Simulation summary

SrMg2P2O8 [R-3]
functional: MACE-MPA-0 (machine-learned potential)
volume of the unit cell (hexagonal axes, Z = 3): 461.5 Å³
volume per atom: 11.83 Å³

fergusonite-type EuO4Ta
functional: r2SCAN+rVV10
unit-cell volume: 301.7 Å³
number of formula units Z: 4

Mn5SiO12 [Cmmm]
functional: r2SCAN+U
unit-cell volume (36 atoms): 323.6 Å³
volume per atom: 8.990 Å³

CsH5K4 [C2/m, no. 12]
functional: MACE-MPA-0 (machine-learned potential)
cell volume V: 486.5 Å³
number of formula units Z: 2